Simulation summary

r2SCAN gives Na2Tl4(CO3)3 (space group Cm) a volume of the unit cell (36 atoms) of 598.3 Å³ and a volume per atom of 16.62 Å³.

MACE-MPA-0 (machine-learned potential) predicts that Pd3Au (space group Pmm2) has a cell volume (4 atoms) of 65.03 Å³.

r2SCAN predicts that Dy3Se4 (dysprosium selenide) (space group I-43d) has a cell volume V of 648.2 Å³, a number of atoms in the cell of 28 and a volume per atom of 23.15 Å³.

r2SCAN+rVV10 predicts that Ac3SbAsN (space group P2_1/c) has a conventional cell volume (48 atoms) of 1527 Å³.

PBE gives C40 TaSi2 a unit cell volume of 132.4 Å³ and a number of formula units Z of 3.

r2SCAN predicts that ZnGa2S4 (zinc gallium sulfide) (space group Imma) has a unit cell volume of 508.2 Å³ and a number of atoms in the cell of 28.

PBE predicts that TaTiCN (space group R3m) has a cell volume V (hexagonal axes) of 125.0 Å³ and a number of formula units Z of 3.

r2SCAN gives Na2LiInCl6 (sodium lithium indium chloride) (space group R3) a unit cell volume (hexagonal axes, Z = 3) of 755.0 Å³.

r2SCAN+U gives Rb8Fe2O7 (rubidium iron oxide) (space group P2_1/c) a volume of the unit cell of 734.1 Å³ and a number of atoms in the cell of 34.

r2SCAN predicts that V4O5(AsO4)2 (space group P1) has a unit cell volume (Z = 1) of 209.0 Å³ and a volume per atom of 11.00 Å³.

HISS predicts that Mo3Rh (space group Fm-3m) has a cell volume V of 238.6 Å³, a number of atoms in the cell of 16 and a volume per atom of 14.91 Å³.

PET-OMAD-S (machine-learned potential) predicts that NiAs-type TiAs (space group P63/mmc) has a unit cell volume of 68.20 Å³ and a number of atoms in the cell of 4.